Calculated properties

* monoclinic Pb₂SSeSn₂Te₂ [Pm]: LDA (remark: doubtful: it includes the strain energy of another functional's geometry) energy of mixing ΔE_mix (reference states: Pb₂Sn₂SeTe₃ and Pb₂Sn₂SeS₃, both in space group R3m) 26.30 meV/atom